Calculated properties

1. AgCrHfS₄ (Cm): r²SCAN and PBEsol+U elastic constant (C44) 40.7 GPa, elastic constant (C55) 30.3 GPa, elastic constant (C66) 9.8 GPa, elastic constant (C15) 5.5 GPa, elastic constant (C25) 2.7 GPa, elastic constant (C35) -17.7 GPa